Computed values

Task: estimate the r²SCAN+rVV10 result for a-Al$_{0.61}$Si$_{0.39}$O$_{1.7}$ (remark: a learned potential made the glass).
Answer: phonon entropy S$_{ph}$ (T = 300 K) 1.64 k_B per atom and zero-point energy (ZPE) 96.7 meV/atom

Q: What does r²SCAN+rVV10 give for a-Hf$_{0.65}$Al$_{0.27}$Si$_{0.08}$O$_{1.86}$ (remark: a learned potential made the glass)?
A: The phonon entropy S$_{ph}$ (T = 300 K) is 2.18 k_B per atom and the zero-point energy (ZPE) is 76.1 meV/atom.

Q: What does r²SCAN+rVV10 give for amorphous hafnium lutetium aluminum oxynitride (Hf$_{0.83}$Lu$_{0.12}$Al$_{0.05}$O$_{0.766}$N$_{0.766}$) (remark: a learned potential made the glass)?
A: The phonon entropy S$_{ph}$ (T = 300 K) is 2.54 k_B per atom and the zero-point energy (ZPE) is 67.3 meV/atom.

Q: What does r²SCAN+rVV10 give for a-Ta$_{0.56}$Ti$_{0.44}$O$_{2.28}$ (remark: a learned potential made the glass)?
A: The phonon entropy S$_{ph}$ (T = 300 K) is 2.29 k_B per atom and the zero-point energy (ZPE) is 73.2 meV/atom.

Q: What does r²SCAN+rVV10 give for a-NbTaO$_x$ (Nb:Ta = 63:37) (remark: a learned potential made the glass)?
A: The phonon entropy S$_{ph}$ (T = 300 K) is 2.43 k_B per atom and the zero-point energy (ZPE) is 71.4 meV/atom.

Q: What does r²SCAN+rVV10 give for amorphous aluminum magnesium yttrium oxynitride (Al$_{0.51}$Mg$_{0.29}$Y$_{0.2}$O$_{0.936}$N$_{0.28}$) (remark: a learned potential made the glass)?
A: The phonon entropy S$_{ph}$ (T = 300 K) is 1.89 k_B per atom and the zero-point energy (ZPE) is 80.4 meV/atom.

Q: What does r²SCAN+rVV10 give for a-Si$_{0.89}$Mg$_{0.11}$O$_x$ (remark: a learned potential made the glass)?
A: The phonon entropy S$_{ph}$ (T = 300 K) is 1.72 k_B per atom and the zero-point energy (ZPE) is 102 meV/atom.

Q: What does r²SCAN+rVV10 give for a-Zn$_{0.42}$Ge$_{0.3}$Si$_{0.2}$In$_{0.08}$O$_{1.54}$ (remark: a learned potential made the glass)?
A: The phonon entropy S$_{ph}$ (T = 300 K) is 2.37 k_B per atom and the zero-point energy (ZPE) is 76.3 meV/atom.

Q: What does DFT (r2SCAN) give for Fe$_{0.73}$Cr$_{0.16}$B$_{0.11}$ amorphous alloy (remark: a learned potential made the glass)?
A: The phonon entropy S$_{ph}$ (T = 300 K) is 3.34 k_B per atom and the zero-point energy (ZPE) is 42.0 meV/atom.

Task: estimate the DFT (r2SCAN) result for Fe$_{0.58}$B$_{0.26}$Ta$_{0.16}$ amorphous alloy (remark: a learned potential made the glass).
Answer: phonon entropy S$_{ph}$ (T = 300 K) 3.04 k_B per atom and zero-point energy (ZPE) 51.0 meV/atom

Task: estimate the r²SCAN+rVV10 result for amorphous silicon lanthanum aluminum oxynitride (Si$_{0.83}$La$_{0.1}$Al$_{0.07}$O$_{0.555}$N$_{0.906}$) (remark: a learned potential made the glass).
Answer: phonon entropy S$_{ph}$ (T = 300 K) 1.49 k_B per atom and zero-point energy (ZPE) 103 meV/atom

Q: What does r²SCAN+rVV10 give for amorphous Si84Mg10P6 oxide (remark: a learned potential made the glass)?
A: The phonon entropy S$_{ph}$ (T = 300 K) is 1.71 k_B per atom and the zero-point energy (ZPE) is 103 meV/atom.